compound, symmetry, case, experiment, method, remark, result
"glassy arsenic-selenium-sulfur (9 at.% As, 6 at.% Se and 85 at.% S)", -, -, -, r²SCAN+rVV10, a learned potential made the glass, density ρ 2.349 g/cm^3; tensile modulus 10.286 GPa; average coordination number Z 2.080; average nearest-neighbor bond length 2.131 angstrom; formation energy per atom 0.064 eV per atom
Sr2SeF2, #139, -, -, r2SCAN meta-GGA, -, C11 119 GPa; C12 18.6 GPa; C13 30.2 GPa; C33 102 GPa; C44 16.1 GPa; C66 21.9 GPa
InMg2BiO6, #146, -, -, r2SCAN meta-GGA, -, temperature coefficient of the band gap at 300 K -0.70 meV/K; zero-point renormalisation (ZPR) of E_g -404 meV; E_g(300 K) − E_g(static lattice) -513 meV; E_g(300 K) − E_g(0 K) -109 meV; mean optical dielectric constant 4.50
3R-MoSe2, R3m, Nb on Mo's site, -, HSE06 hybrid DFT, -, acceptor ionization energy (0/-) 0.08 eV; charge-state transition level (0/-) under the CBM 1.33 eV
Sn2FeY6, #189, -, -, r²SCAN + spin-orbit coupling, -, spin magnetization 0.05 T
Sn3PdBa, #107, -, -, r2SCAN meta-GGA, -, barium phonon band centre 80 cm^-1; palladium phonon band centre 120 cm^-1; tin phonon band centre 105 cm^-1
PdHf3S6, R-3, -, -, r2SCAN meta-GGA, -, bulk modulus K 61 GPa
Y2AtCl2, #12, -, -, r²SCAN+rVV10, -, energy separation between the two highest valence bands 0.16 eV
RuCu3S4, #121, -, -, r2SCAN meta-GGA, -, copper 3d density of states at the Fermi energy per eV per copper atom 0.22; ruthenium 4d density of states at the Fermi energy per eV per ruthenium atom 0.94; sulfur 3p density of states at the Fermi energy per eV per sulfur atom 0.30
TaYB4, #191, -, -, PBEsol + spin-orbit coupling, -, total e–ph coupling constant 0.19; partial λ of the lowest three phonon branches relative to λ_tot 31 %; critical temperature for superconductivity 0.00 K; T_c (anisotropic) 0.00 K; electronic specific heat coefficient γ including electron-phonon enhancement 2.4 mJ/(K² mol of formula units); spin-summed Fermi-level DOS 0.14 per eV per atom
POCl2F, P21/c, -, -, HSE06 hybrid DFT, -, calculated minimum direct band gap 6.98 eV; calculated fundamental gap including spin–orbit effects 6.89 eV
PdIn, #194, -, "PdIn (B2, Pm-3m): band gap 0 eV (a metal, no gap)", r²SCAN+rVV10, -, calculated bandgap energy 0.00 eV
Al7Ir4Ca3, #12, -, -, r2SCAN meta-GGA, -, CIE L* 79; a* 4; CIE b* 1; chroma in the CIE L*a*b* colour space 4
hexagonal yttrium manganite, #185, at 300 K, -, r²SCAN+U, -, median free path ℓ of the phonons that carry heat 87 nm; median v_g (heat carriers) 3.9 km s⁻¹; median phonon lifetime (heat-carrying modes) 22 ps
GaIn3Se3S, #26, "atomically thin sheet, 2 layers", -, r²SCAN+D3(BJ), -, calculated bandgap energy 1.60 eV
PbInI3, R-3, -, -, r²SCAN+rVV10, -, energy above the ground-state hull 55 meV atom⁻¹; crystal binding energy relative to isolated atoms 2.62 eV per atom; density ρ 5.23 g/cm^3; heat of formation with spin-orbit effects included -0.536 eV per atom
HoMn6Sn6, P6/mmm, -, -, r2SCAN meta-GGA, "metallic, and in good metals electrons carry most of the heat", ratio of bulk modulus to shear modulus 1.30; longitudinal sound velocity v_L 4.05 km s⁻¹; sound velocity v_T (shear mode) 2.49 km s⁻¹; Debye sound velocity v_D 2.75 km s⁻¹; Debye temperature T_D 306 K; amorphous limit of the lattice thermal conductivity 0.70 W/mK
CuPdAsO, #129, at 300 K, -, r2SCAN meta-GGA, -, median group velocity of heat-carrying phonons along the direction of highest thermal conductivity 2.4 km s⁻¹; median lifetime of heat-carrying phonons along the direction of highest thermal conductivity 3.6 ps
InPdRbCl6, #149, -, -, r²SCAN+rVV10 shifted to the HSE06 gap, -, RI at 589 nm (polarization ⊥ c) 1.83; refractive index n_c at 589 nm 1.78
monoclinic Ga2S3, Cc, "S vacancy, site 4a at 0.2 0.09 0.63, in the growth that favours it most", -, r²SCAN with HSE06 band edges, -, defect formation energy at the valence band maximum (q = +2) -0.32 eV; defect formation energy at the valence band maximum (q = +1) 0.68 eV; defect formation energy at the valence band maximum (q = 0) 0.72 eV; defect formation energy at the valence band maximum (q = -1) 3.15 eV; defect formation energy at the valence band maximum (q = -2) 5.63 eV
C2O2N2Br2, #19, -, -, r²SCAN+rVV10, -, m_e* 13.00 m_0
Al2CoFe4, #166, -, -, r2SCAN meta-GGA, -, ΔE_f -0.21 eV per atom
AlCu2Ca2, #15, -, -, r2SCAN meta-GGA, -, absorptive part of the interband relative permittivity at 0.5 eV 83; absorptive part of the interband relative permittivity at 0.75 eV 56; absorptive part of the interband relative permittivity at 1 eV 36; absorptive part of the interband relative permittivity at 1.25 eV 27; absorptive part of the interband relative permittivity at 1.5 eV 20; absorptive part of the interband relative permittivity at 2 eV 11
Zr4CN3, #6, -, -, r²SCAN+SOC, -, cell volume per atom 13.9 Å³ per atom